Computed values

With r²SCAN+rVV10, we obtain for Dy2S2IBr (space group Pmm2) a unit-cell volume of 187.9 Å³ and a number of formula units Z of 1. Calculations on Pb3HfTi2O9 (space group P4mm) with GGA-PBEsol yield a unit-cell volume of 194.2 Å³ and a number of atoms in the cell of 15. Calculations on gamma-Ti3O5 with GFN1-xTB (tight binding) yield a unit-cell volume (Z = 4) of 302.6 Å³. Calculations on Sr2Cd3O5 (space group Immm) with HSE06 hybrid DFT yield a unit-cell volume of 306.6 Å³ and a number of formula units Z of 2. With DFT-LDA, we obtain for BaAgAs (space group P63/mmc) a unit-cell volume (6 atoms) of 155.9 Å³. With r2SCAN meta-GGA, we obtain for Y5NbN6 (space group C2/m) a unit-cell volume (24 atoms) of 328.8 Å³. Calculations on Rb2ClF·2H2O (space group Pmm2) with r²SCAN+rVV10 yield a unit-cell volume (10 atoms) of 170.0 Å³. Calculations on chiolite (Na5Al3F14) with r²SCANh yield a unit-cell volume (Z = 2) of 498.1 Å³. With GGA-PBE, we obtain for BiSbO4 (space group Cmmm) a unit-cell volume of 177.0 Å³ and a number of atoms in the cell of 12. Calculations on V6GaAl5 (space group C2/m) with GGA-PBEsol yield a unit-cell volume (Z = 2) of 330.5 Å³. With GGA-PBE, we obtain for Sr2NbTiO6 (space group P4/mmm) a unit-cell volume of 128.4 Å³ and a number of formula units Z of 1. With MACE-MPA-0 (machine-learned potential), we obtain for Ba3SrRh2O8 (space group P-3m1) a unit-cell volume of 254.2 Å³ and a number of atoms in the cell of 14.